Simulation summary

| Crystal | Symmetry | Case | Method | Remark | Result | experimental value |
|---|---|---|---|---|---|---|
| Ni₆In₂C | P4/mmm | - | r2SCAN | - | absorption of a small sphere in water (400 to 700 nm) 22 μm²/μm³; absorption of a small sphere in water (700 to 1350 nm) 5.7 μm²/μm³ | - |
| IrCo2Ga | F-43m | (110) surface, 4.1 Å film | r2SCAN | - | mean distance to the nearest neighbour 2.469 Å; distance between the film's outermost nuclei 2.610 Å; shortest distance between two atoms 2.428 Å | - |
| CaRh₂Ga₃ | Cmcm | - | r2SCAN | - | field gradient Vzz (Ca) -2.01 ×10²¹ V/m²; field gradient's asymmetry (Ca) 0.56; quadrupole coupling size (Ca) 1.99 MHz; highest NQR line (Ca) 0.412 MHz; field gradient Vzz (Rh) -6.67 ×10²¹ V/m²; field gradient's asymmetry (Rh) 0.45 | - |
| CoGeAsO₆ | C2/c | - | r2SCAN+U | - | energy above hull 79 meV/atom; density 5.83 g/cm³ | - |
| Hf₃Pd₂In₃ | P-62m | - | r2SCAN | - | formation energy -0.51 eV/atom | - |
| Cs₂AgSb | Cmcm | - | r2SCAN+rVV10 | - | mean Bader basin volume (Cs) 40.7 Å³; mean Bader basin volume (Ag) 33.5 Å³; mean Bader basin volume (Sb) 48.3 Å³ | - |
| Ag₂F(10-10) on top of MoN(10-10) | - | - | r2SCAN+rVV10 | - | work of separation 2.80 J/m²; shortest distance across 2.13 Å; contact potential 0.644 eV | - |
| Hf₂Mo₃ | R-3m | - | MACE-MPA-0 (machine-learned potential) | - | volume 17.8 Å³/atom | - |
| Li₃Ba₂NbN₄ | C2/c | conduction electrons | HSE06 with spin–orbit coupling | - | Seebeck coefficient at 300 K (doping 1e+18 per cm³) -670 μV/K; Seebeck coefficient at 300 K (doping 1e+19 per cm³) -472 μV/K | - |
| Fm-3m CsF(100) on P21/c As2Se3(010) | - | - | r2SCAN+rVV10 | - | work of separation 0.256 J/m²; shortest distance across 3.15 Å; interface dipole -0.478 eV | - |
| CsYPtTe₃ | P2₁/m | - | r2SCAN+rVV10 | - | formation energy -1.16 eV/atom | - |
| Sr₃TiRuO₇ | I4mm | - | r2SCAN | - | site moments (Ru) 1.10 μB | - |
| Ag₂₀Bi₂RhThF₃₂ | I-42m | - | r2SCAN | - | volume 14.8 Å³/atom | - |
| Tl₃WO₇ | Cmcm | - | r2SCAN | - | colour CIELAB (L*) 54; colour CIELAB (a*) -2; colour CIELAB (b*) -6; colour CIELAB (C*) 6 | - |
| SrGeOSe₂ | P2₁2₁2₁ | - | AMSET without the carriers' screening of phonons (r2SCAN's bands fitted to HSE06's, with spin-orbit coupling) | - | share of polar phonons in the pure crystal's scattering of electrons at 900 K 99 %; ratio of the best axis's peak power factor with electrons at 900 K by AMSET to the worst axis's at that doping 18.4; peak power factor with electrons at 900 K by AMSET along the best axis 1.8 μW/(cm K²); conductivity with 10¹⁹ electrons per cm³ at 900 K by AMSET 9 S/cm; mobility with 10¹⁹ electrons per cm³ at 900 K by AMSET 5 cm²/(V s) | - |
| MgS | R3m | N dopant on a S site (N_S), crystallographic site 3a located at 0, 0, 0.08 | r2SCAN with HSE06 band edges | - | zero phonon line (electron capture at charge 0) 3.16 eV | - |
| Ni2Rh4IrPt | P4/mmm | - | r2SCAN | - | interband ε2 (0.5 eV) 168; interband ε2 (0.75 eV) 101; interband ε2 (1 eV) 87; interband ε2 (1.25 eV) 77; interband ε2 (1.5 eV) 55; interband ε2 (2 eV) 35 | - |
| SrGa₂P₂ | R-3m | absolute temperature 300 K | r2SCAN | - | lattice thermal conductivity (a) 12 W/(m K); lattice thermal conductivity (b) 12 W/(m K); lattice thermal conductivity (c) 9.8 W/(m K) | - |
| In₂GaF₅ | I4mm | - | r2SCAN+rVV10 | - | shear modulus 4.0 GPa; Young's modulus 11.1 GPa; Poisson ratio 0.38; density 4.33 g/cm³; hydrostatic bulk modulus 15.7 GPa; universal anisotropy index 0.07 | - |
| BaCrF₅(001) surface | P2₁2₁2₁ | terminated by 2 F over BaF | r2SCAN+U | - | outer atoms move out from slab middle (F) 0.01 Å | - |
| Y₄Ag₃Au | P4/mmm | - | r2SCAN | - | nearest neighbours (Y–Au) 3.10 Å; nearest neighbours (Y–Ag) 3.13 Å | - |
| 1T-HfSe₂ | P-3m1 | - | rev-vdW-DF2 | - | lowest optical phonon at the zone centre (negative if imaginary) 94.13 cm⁻¹; mean lattice thermal conductivity at 300 K 7.237 W/(m K); lattice thermal conductivity across the c axis at 300 K 9.807 W/(m K); lattice thermal conductivity along the c axis at 300 K 2.097 W/(m K); mean lattice thermal conductivity at 300 K with a single isotope of each element 7.309 W/(m K) | - |
| Ba₈Al₁₀O₅(BO₃)₁₂ | P-1 | - | r2SCAN | - | electron mass (at 15° from [11−1]) 0.53 m_e; electron mass (at 12° from [1−10]) 0.56 m_e; electron mass (at 8° from [111]) 0.60 m_e | - |
| Cd2Ge2P3Sb | C2 | - | PET-OMat-S+D3(BJ) (machine-learned potential) | without LO-TO splitting | highest zone-center phonon 370 cm-1 | - |
| Mn₃Bi | Cmcm | - | PBEsol | - | formation energy 0.21 eV/atom | - |
| a-Si₀.₉Al₀.₁O₁.₉₅ on Si | - | - | r2SCAN with hybrid band edges, after melting in r2SCAN | this method failed its lab check | electron barrier 3.284 eV; hole barrier 4.917 eV | - |
| CdPtF₆ | R-3 | - | r2SCAN | - | elastic constant (C11) 47.3 GPa; elastic constant (C12) 14.7 GPa; elastic constant (C13) 30.6 GPa; elastic constant (C33) 63.6 GPa; elastic constant (C44) 30.6 GPa; elastic constant (C14) -12.8 GPa | - |
| SrCaZnP₂ | Cmc2₁ | - | r2SCAN | signs depend on the cell's orientation | ions' part of the Pockels coefficient (r33) 1.19 pm/V; ions' part of the Pockels coefficient (r23) -0.53 pm/V; ions' part of the Pockels coefficient (r13) -0.42 pm/V; ions' part of the Pockels coefficient (r42) -0.03 pm/V; ions' part of the Pockels coefficient (r51) 0.03 pm/V | - |
| Sr₄Au₃Al | Pmm2 | - | r2SCAN | - | interband ε2 (3 eV) 5.9; interband ε2 (5 eV) 4.4 | - |
| rhombohedral KNbO₃ | R3m | +1% biaxial strain parallel to (0001) | PBEsol | - | lowest optical phonon at the zone centre (negative if imaginary) 167.3 cm⁻¹; mean electronic relative permittivity 5.423; long-wavelength refractive index (mean over directions) 2.329; birefringence (extraordinary less ordinary index) -0.115 | unstrained KNbO3 (Amm2): electronic permittivity = 4.69; unstrained KNbO3 (amorphous): refractive index = 2.119 (barrier layer amorphised by He ion implantation, waveguide mode profiling); unstrained KNbO3 (orthorhombic, Amm2): size of the birefringence = 0.1789 (single crystal, at 532 nm) |
| Hf₃ZrN₄ | P6₃/mmc | - | PBEsol | - | density 12.31 g/cm³; energy above competing phases 18 meV/atom; states at Fermi level 0.22 per eV per atom | - |
| Sr₃CaO₄ | Cmmm | Li dopant on a Sr site (Li_Sr), crystallographic site 2a located at 0, 0, 0 | r2SCAN with HSE06 band edges | further charges may be stable | transition level above valence band (0/-1) 0.83 eV; transition level below conduction band (0/-1) 3.98 eV | - |